DFT results

crystal & space group & system & method & Λ_median of heat-carrying phonons [nm] & median speed of heat-carrying phonons [km/s] & median τ of heat-carrying phonons [ps] \\
\hline
Ba6TeSe3S2 & C2/m, no. 12 & at 600 K & r²SCAN+rVV10 & 19 & 1.8 & 8.9 \\
SrRh2(P2O7)2 & P-1 & at 300 K & r2SCAN & 25 & 3.1 & 6.3 \\
AlCdSbS & R3m, no. 160 & at 600 K & r²SCAN+rVV10 & 44 & 2.2 & 21 \\
AlCdAsSe & R3m, no. 160 & at 300 K & r²SCAN+rVV10 & 53 & 2.3 & 26 \\
Y2SrO4 & Pnma, no. 62 & at 300 K & r2SCAN & 19 & 3.1 & 5.8 \\
HfGeO4 & I41/amd & at 600 K & r2SCAN & 21 & 3.2 & 5.9 \\
BaSe2 & C2/c & at 300 K & r²SCAN+rVV10 & 14 & 1.6 & 8.0 \\
Bi2In3S7 & Cmc21 & at 300 K & r²SCAN+rVV10 & 11 & 1.4 & 7.9 \\
IrMnBiO6 & P42nm, no. 102 & at 300 K & r²SCAN+U & 13 & 2.3 & 5.8 \\
RbNdW2O8 & C2/c & at 600 K & r2SCAN & 7.8 & 2.2 & 3.5 \\
Ti2Mn2CoS8 & C2/m, no. 12 & at 300 K & r2SCAN & 18 & 2.9 & 5.6 \\
BiGaPd2Ti2 & I-42d, no. 122 & at 600 K & r2SCAN & 55 & 2.3 & 23 \\
Pt3Sr2O9 & I23, no. 197 & at 600 K & r2SCAN & 25 & 2.4 & 9.6 \\
InTe & P-6m2, no. 187 & at 300 K & r²SCAN+rVV10 & 92 & 1.4 & 50 \\
ε-V4Ag2O11 & - & at 300 K & r2SCAN & 2.1 & 2.3 & 0.90 \\
InNa3Cl6 & P-31c, no. 163 & at 300 K & r²SCAN+rVV10 & 15 & 1.6 & 8.1 \\
Ba2Ca2Sb2O & I4/mmm & at 600 K & r²SCAN+rVV10 & 17 & 2.2 & 6.9 \\
Al6Sr4O12Te & I-43m, no. 217 & at 300 K & r2SCAN & 2.8 & 2.5 & 0.94 \\
Mn2Ba3O8 & R-3m, no. 166 & at 300 K & r²SCAN+U & 2.8 & 2.0 & 1.4 \\
tetragonal As2O5 & - & at 600 K & r2SCAN & 6.8 & 2.9 & 2.3 \\
CuCrP2O8 & P21/m, no. 11 & at 300 K & r²SCAN+U & 44 & 3.6 & 12 \\
half-Heusler TaCoSn & F-43m & at 600 K & r2SCAN & 26 & 2.7 & 9.3 \\
NiCa2N2 & I4/mmm, no. 139 & at 300 K & r2SCAN & 33 & 3.3 & 9.4 \\
CaTe3O8 & C2/c, no. 15 & at 300 K & r2SCAN & 32 & 2.6 & 10 \\